| Formula | Symmetry | Case | Method | Lattice contribution to the thermal conductivity parallel to a [W/mK] | κ_ph ∥ b [W/mK] | Lattice thermal conductivity along the c axis [W/mK] |
|---|---|---|---|---|---|---|
| Y4Zr3O12 | P1 | at 600 K | r²SCAN | 2.1 | 1.8 | 1.9 |